Calculated properties

## CaSeO3 (P2_1/m)
r²SCAN+U results
conventional cell volume (10 atoms): 138.0 Å³
volume per atom: 13.80 Å³

## Ga2PAs (P3m1)
GFN1-xTB (tight binding) results
conventional cell volume: 185.8 Å³
number of atoms in the cell: 8

## Ta4Sc8KC8Cl8 (R-3m)
r2SCAN meta-GGA results
conventional cell volume (hexagonal axes, Z = 3): 1522 Å³

## Mn2KRbBr6 (C2/c)
r²SCAN+U+rVV10 results
conventional cell volume: 1398 Å³
number of formula units Z: 4

## MnS (I4/mmm)
r2SCAN meta-GGA results
conventional cell volume: 219.5 Å³
number of atoms in the cell: 8

## RbO2Cl (Cmcm)
r²SCAN+D4 results
conventional cell volume (Z = 4): 314.5 Å³
volume per atom: 19.65 Å³

## Ga2MnBaGe (P4/mmm)
MACE-MPA-0 (machine-learned potential) results
conventional cell volume: 112.0 Å³
number of formula units Z: 1

## Rh3W (P6_3/mmc)
MACE-MPA-0 (machine-learned potential) results
conventional cell volume: 115.2 Å³
number of atoms in the cell: 8